Simulation summary

We ran r²SCAN on tetragonal AgBiOS (P4/nmm) and found that its mass per unit volume is 8.48 g cm⁻³ and its atomisation energy per atom is 3.45 eV/atom.
When Cs5Rb3Eu4Cl16 (Pmc21) is calculated with r²SCAN+rVV10, the mass per unit volume is 3.37 g cm⁻³, the formation energy ΔEcp relative to the most competing phases is 56 meV per atom and the atomisation energy per atom is 3.82 eV/atom.
When cubic Sc3AlO (Pm-3m) is calculated with r²SCAN+rVV10, the calculated band gap Eg is 0.00 eV.
When cubic TiAu2Zn (Fm-3m) is calculated with r²SCAN, the volume per atom is 16.2 Å³ per atom.
We ran HSE06@PBE on wurtzite MgTe (P63mc) and found that its calculated smallest direct gap is 3.285 eV. Experiment gives it a band gap of 3.49 eV (β, wurtzite, direct).
When WNb2 (P-3m1) is calculated with LDA, the D(E) averaged from about 0.2 eV below to about 0.2 eV above EF is 0.843 states/eV per atom and the ⟨vF⟩ is 5.278 10⁵ m/s.
When rhombohedral CsLuS2 (R-3m) is calculated with GGA-PBEsol, the K0 is 48 GPa.
When tetragonal Cs2TeI4Br2 (I4/mmm) is calculated with r²SCAN+rVV10, harmonic, the r2SCAN frequency of the lowest optical mode at Γ (negative values denote imaginary frequencies) is -11 1/cm, the highest optical phonon frequency at the Gamma point calculated with r2SCAN without LO/TO splitting is 182 1/cm, the lowest cell-doubling phonon frequency (r2SCAN, negative if imaginary) is 18 1/cm, the frequency of the leading phonon instability in r²SCAN (negative, 0 if no mode is unstable) is -11 1/cm and the highest frequency in the r²SCAN phonon dispersion is 208 1/cm.
When tetragonal Mg2Zn3SeS4 (I-4m2) is calculated with strained cells' levels (r²SCAN, without spin-orbit coupling), the DP constant for holes is 2.2 eV.
When a 2D sheet of orthorhombic Au2SO4 (Fddd) (4-layer) is calculated with PBE+D3(BJ), the cleavage energy Ecl is 0.33 J/m^2.
When tetragonal ZrScN2 (P4/mmm) is calculated with PET-OMAD-S (machine-learned potential), the volume per atom is 11.4 Å³ per atom.
We ran r²SCAN on beta-brass (CuZn) (Pm-3m) (+2% biaxial strain in the (111) plane) and found that its min. optical phonon freq. at Γ (imag. as negative) is 185.1 1/cm.
When BaHgS2 (Cmc21) is calculated with r²SCAN with independent particles and vdW-DF-cx's gap, at long wavelengths, the IPA birefringence Δn(0) in the static limit is 0.078 and the index of refraction n(λ → ∞) at the independent-particle level is 2.75.
When monoclinic SnHSI (C2/m) is calculated with optB86b-vdW, the heat of formation is -0.35 eV/atom.
We ran rigid-ion Morse (force field) on cubic TiSiO4 (F-43m) and found that its min. optical phonon freq. at Γ (imag. as negative) is 80.26 1/cm.
We ran r²SCAN on TlAgHfTe3 (P21/m) and found that its magnetic moment per atom is 0.00 μB/atom.